Computed values

crystal; symmetry; case; functional; result
α-Zn2BaAs2; Pnma, orthorhombic; potassium on the barium site (K(Ba)); r2SCAN with HSE06 band edges; "(0/-) CTL above the VBM 0.01 eV; (0/-) CTL below the CBM 0.77 eV"
orthorhombic CrGdO3; -; at 300 K; r2SCAN+U; "phonon frequency below which 50% of the heat is carried for a grain size of 100 nm 78 cm-1; phonon frequency below which 90% of the heat is carried for a grain size of 100 nm 293 cm-1"
Fe2BaSe3; Pm, monoclinic; -; r2SCAN+rVV10; "stiffness coefficient c11 48.2 GPa; stiffness coefficient c12 25.2 GPa; stiffness coefficient c13 23.3 GPa; stiffness coefficient c22 89.9 GPa; stiffness coefficient c23 34.3 GPa; stiffness coefficient c33 57.6 GPa"
Al3Mo4; I4/mmm, tetragonal; -; r2SCAN; V/N 15.3 Å³ per atom
In2Pd2O7; Fd-3m, cubic; -; r2SCAN; "minimum palladium–oxygen bond distance d_min 1.98 Å; minimum indium–oxygen bond distance d_min 2.15 Å"
AlCu2BaSe4; I222, orthorhombic; -; r2SCAN+rVV10; barycentre of the filled part of the Se 4p band referenced to the Fermi energy -2.29 eV
CoPdSb2; P-3m1; -; Meep, on r2SCAN+rVV10; "extinction ratio of the wire grid at 193 nm 15.0 dB; wire-grid transmittance T at λ = 193 nm 27 %"
Pd9RhMn2; P4/mmm, tetragonal; -; r2SCAN; magnetization M 1.04 μ_B/atom